Q: What does r²SCAN+rVV10 give for Rb5PtAs2 (space group P63/mmc)?
A: The formation energy relative to the convex hull is 0.0 meV per atom, the energy of cohesion is 2.52 eV/atom, the DOS(EF) is 0.26 per eV per atom, the unenhanced Sommerfeld coefficient γ is 4.88 mJ/(mol K²), the ρ is 4.39 g/cm^3 and the formation enthalpy with spin-orbit coupling is -0.467 eV/atom.

Task: estimate the r²SCAN result for La2MgAg4Al3 (space group P-4m2).
Answer: formation energy relative to the convex hull 42 meV per atom, energy of cohesion 3.52 eV/atom, DOS(EF) 0.65 per eV per atom, unenhanced Sommerfeld coefficient γ 15.3 mJ/(mol K²) and ρ 6.16 g/cm^3

Task: estimate the r²SCAN result for Mg6GaAl2 (space group C2/c).
Answer: formation energy relative to the convex hull 65 meV per atom, energy of cohesion 2.25 eV/atom, DOS(EF) 0.37 per eV per atom, unenhanced Sommerfeld coefficient γ 7.83 mJ/(mol K²) and ρ 2.42 g/cm^3

Q: What does r²SCAN give for CuZn2GeSe4 (space group I-42m)?
A: The formation energy relative to the convex hull is 98 meV per atom, the energy of cohesion is 3.08 eV/atom, the DOS(EF) is 0.46 per eV per atom, the unenhanced Sommerfeld coefficient γ is 8.72 mJ/(mol K²) and the ρ is 5.20 g/cm^3.

Q: What does r²SCAN give for Ti5CuSb2 (space group I4/mcm)?
A: The formation energy relative to the convex hull is 17 meV per atom, the energy of cohesion is 4.50 eV/atom, the DOS(EF) is 0.81 per eV per atom, the unenhanced Sommerfeld coefficient γ is 15.20 mJ/(mol K²), the ρ is 6.53 g/cm^3 and the formation enthalpy with spin-orbit coupling is -0.444 eV/atom.

Q: What does r²SCAN give for Mg2IrGa6 (space group P-3m1)?
A: The formation energy relative to the convex hull is 68 meV per atom, the energy of cohesion is 3.30 eV/atom, the DOS(EF) is 0.27 per eV per atom, the unenhanced Sommerfeld coefficient γ is 5.85 mJ/(mol K²), the ρ is 7.12 g/cm^3 and the formation enthalpy with spin-orbit coupling is -0.228 eV/atom.

Task: estimate the r²SCAN result for NiPdCu6 (space group P4/mmm).
Answer: formation energy relative to the convex hull 23 meV per atom, energy of cohesion 4.04 eV/atom, DOS(EF) 0.43 per eV per atom, unenhanced Sommerfeld coefficient γ 8.16 mJ/(mol K²) and ρ 9.64 g/cm^3

Q: What does r²SCAN give for CaMg2Pd4Sn (space group R-3m)?
A: The formation energy relative to the convex hull is 94 meV per atom, the energy of cohesion is 3.80 eV/atom, the DOS(EF) is 0.32 per eV per atom, the unenhanced Sommerfeld coefficient γ is 6.16 mJ/(mol K²), the ρ is 7.45 g/cm^3 and the formation enthalpy with spin-orbit coupling is -0.647 eV/atom.

Q: What does r²SCAN give for ScPd3Ga2 (space group P-3m1)?
A: The formation energy relative to the convex hull is 44 meV per atom, the energy of cohesion is 4.45 eV/atom, the DOS(EF) is 0.40 per eV per atom, the unenhanced Sommerfeld coefficient γ is 5.64 mJ/(mol K²) and the ρ is 8.99 g/cm^3.

Q: What does r²SCAN give for CuPSe (space group Pnma)?
A: The formation energy relative to the convex hull is 6 meV per atom, the energy of cohesion is 3.45 eV/atom, the DOS(EF) is 0.18 per eV per atom, the unenhanced Sommerfeld coefficient γ is 1.29 mJ/(mol K²) and the ρ is 4.97 g/cm^3.

Task: estimate the r²SCAN result for NdIrIn2 (space group Cmcm) (remark: 4f levels left out).
Answer: formation energy relative to the convex hull 0.0 meV per atom, DOS(EF) 0.61 per eV per atom, unenhanced Sommerfeld coefficient γ 5.72 mJ/(mol K²), ρ 10.32 g/cm^3 and formation enthalpy with spin-orbit coupling -0.669 eV/atom

Task: estimate the r²SCAN result for K3Nb8O21 (space group P63/mcm).
Answer: formation energy relative to the convex hull 0.0 meV per atom, energy of cohesion 6.39 eV/atom, DOS(EF) 0.18 per eV per atom, unenhanced Sommerfeld coefficient γ 13.4 mJ/(mol K²) and ρ 4.52 g/cm^3

Task: estimate the r²SCAN result for AgPdSe2 (space group R3m).
Answer: formation energy relative to the convex hull 98 meV per atom, energy of cohesion 3.18 eV/atom, DOS(EF) 0.64 per eV per atom, unenhanced Sommerfeld coefficient γ 6.00 mJ/(mol K²) and ρ 7.15 g/cm^3

Task: estimate the r²SCAN result for ZrTi (space group Pnma).
Answer: formation energy relative to the convex hull 55 meV per atom, energy of cohesion 5.13 eV/atom, DOS(EF) 0.94 per eV per atom, unenhanced Sommerfeld coefficient γ 4.42 mJ/(mol K²) and ρ 5.67 g/cm^3

Task: estimate the r²SCAN result for Ta4Nb3Pt (space group P4/mmm).
Answer: formation energy relative to the convex hull 6 meV per atom, energy of cohesion 7.35 eV/atom, DOS(EF) 0.62 per eV per atom, unenhanced Sommerfeld coefficient γ 11.68 mJ/(mol K²), ρ 14.17 g/cm^3 and formation enthalpy with spin-orbit coupling -0.256 eV/atom

Task: estimate the r²SCAN result for FeNiSb4 (space group P2/m).
Answer: formation energy relative to the convex hull 41 meV per atom, energy of cohesion 3.31 eV/atom, DOS(EF) 0.24 per eV per atom, unenhanced Sommerfeld coefficient γ 3.30 mJ/(mol K²), ρ 8.00 g/cm^3 and formation enthalpy with spin-orbit coupling -0.056 eV/atom
As measured, Fe0.5Ni0.5Sb2 (alloy, loellingite, Pnnm) has a density of 8.12 g/cm³.

Q: What does r²SCAN give for Heusler Ru2TaAl (space group Fm-3m)?
A: The formation energy relative to the convex hull is 0.0 meV per atom, the energy of cohesion is 6.87 eV/atom, the DOS(EF) is 0.01 per eV per atom, the unenhanced Sommerfeld coefficient γ is 0.08 mJ/(mol K²), the ρ is 11.73 g/cm^3 and the formation enthalpy with spin-orbit coupling is -0.836 eV/atom.

Task: estimate the r²SCAN result for Ti5TaC4 (space group C2/m).
Answer: formation energy relative to the convex hull 67 meV per atom, energy of cohesion 7.01 eV/atom, DOS(EF) 0.40 per eV per atom, unenhanced Sommerfeld coefficient γ 9.4 mJ/(mol K²), ρ 6.34 g/cm^3 and formation enthalpy with spin-orbit coupling -0.822 eV/atom

Task: estimate the r²SCAN result for TiPt7Ge2 (space group I4/mmm).
Answer: formation energy relative to the convex hull 0.0 meV per atom, energy of cohesion 5.86 eV/atom, DOS(EF) 0.32 per eV per atom, unenhanced Sommerfeld coefficient γ 7.6 mJ/(mol K²), ρ 16.19 g/cm^3 and formation enthalpy with spin-orbit coupling -0.602 eV/atom

Task: estimate the r²SCAN result for LaMgPt (space group P21/m).
Answer: formation energy relative to the convex hull 0.0 meV per atom, energy of cohesion 4.73 eV/atom, DOS(EF) 0.68 per eV per atom, unenhanced Sommerfeld coefficient γ 4.77 mJ/(mol K²), ρ 8.47 g/cm^3 and formation enthalpy with spin-orbit coupling -0.938 eV/atom

Q: What does r²SCAN give for Mn4GaAl (space group P-1)?
A: The formation energy relative to the convex hull is 33 meV per atom, the energy of cohesion is 3.41 eV/atom, the DOS(EF) is 0.61 per eV per atom, the unenhanced Sommerfeld coefficient γ is 8.70 mJ/(mol K²) and the ρ is 6.09 g/cm^3.

Q: What does r²SCAN give for V5Ga4 (space group I4/mmm)?
A: The formation energy relative to the convex hull is 74 meV per atom, the energy of cohesion is 4.08 eV/atom, the DOS(EF) is 0.30 per eV per atom, the unenhanced Sommerfeld coefficient γ is 6.30 mJ/(mol K²) and the ρ is 6.99 g/cm^3.

Q: What does r²SCAN give for La2Pd2SiP (space group P-6m2)?
A: The formation energy relative to the convex hull is 35 meV per atom, the energy of cohesion is 5.23 eV/atom, the DOS(EF) is 0.38 per eV per atom, the unenhanced Sommerfeld coefficient γ is 5.40 mJ/(mol K²) and the ρ is 6.96 g/cm^3.

Task: estimate the r²SCAN result for PuPtHg (space group Cmcm).
Answer: formation energy relative to the convex hull 0.0 meV per atom, energy of cohesion 3.92 eV/atom, DOS(EF) 0.64 per eV per atom, unenhanced Sommerfeld coefficient γ 4.53 mJ/(mol K²), ρ 15.35 g/cm^3 and formation enthalpy with spin-orbit coupling -0.778 eV/atom

Task: estimate the r²SCAN+rVV10 result for Ba2NpSbS6 (space group P4/mmm).
Answer: formation energy relative to the convex hull 128 meV per atom, energy of cohesion 4.64 eV/atom, DOS(EF) 0.31 per eV per atom, unenhanced Sommerfeld coefficient γ 7.3 mJ/(mol K²), ρ 5.06 g/cm^3 and formation enthalpy with spin-orbit coupling -1.585 eV/atom

Q: What does r²SCAN give for Ti4VPd3 (space group P4/mmm)?
A: The formation energy relative to the convex hull is 44 meV per atom, the energy of cohesion is 4.87 eV/atom, the DOS(EF) is 0.92 per eV per atom, the unenhanced Sommerfeld coefficient γ is 17.28 mJ/(mol K²) and the ρ is 7.55 g/cm^3.

Q: What does r²SCAN+rVV10 give for NbW2Se2S4 (space group R3m)?
A: The formation energy relative to the convex hull is 56 meV per atom, the energy of cohesion is 5.48 eV/atom, the DOS(EF) is 0.06 per eV per atom, the unenhanced Sommerfeld coefficient γ is 1.17 mJ/(mol K²), the ρ is 7.11 g/cm^3 and the formation enthalpy with spin-orbit coupling is -0.871 eV/atom.

Q: What does r²SCAN give for ZrNi2Ga4 (space group Pnma)?
A: The formation energy relative to the convex hull is 34 meV per atom, the energy of cohesion is 4.27 eV/atom, the DOS(EF) is 0.40 per eV per atom, the unenhanced Sommerfeld coefficient γ is 6.65 mJ/(mol K²) and the ρ is 7.89 g/cm^3.

Q: What does r²SCAN give for V2Ru (space group I4/mmm)?
A: The formation energy relative to the convex hull is 0.0 meV per atom, the energy of cohesion is 5.59 eV/atom, the DOS(EF) is 0.67 per eV per atom, the unenhanced Sommerfeld coefficient γ is 4.77 mJ/(mol K²) and the ρ is 8.52 g/cm^3.

Q: What does r²SCAN give for Ti2Ni2Sn (space group P4/mbm)?
A: The formation energy relative to the convex hull is 43 meV per atom, the energy of cohesion is 4.85 eV/atom, the DOS(EF) is 0.55 per eV per atom, the unenhanced Sommerfeld coefficient γ is 6.45 mJ/(mol K²), the ρ is 7.48 g/cm^3 and the formation enthalpy with spin-orbit coupling is -0.465 eV/atom.

Task: estimate the r²SCAN result for Ca2AgGa (space group Fm-3m).
Answer: formation energy relative to the convex hull 46 meV per atom, energy of cohesion 2.84 eV/atom, DOS(EF) 0.60 per eV per atom, unenhanced Sommerfeld coefficient γ 5.64 mJ/(mol K²) and ρ 4.34 g/cm^3

Q: What does r²SCAN give for Fe2C2N3H3F5 (space group C2/c)?
A: The formation energy relative to the convex hull is 98 meV per atom, the energy of cohesion is 4.57 eV/atom, the DOS(EF) is 0.17 per eV per atom, the unenhanced Sommerfeld coefficient γ is 6.0 mJ/(mol K²) and the ρ is 2.85 g/cm^3.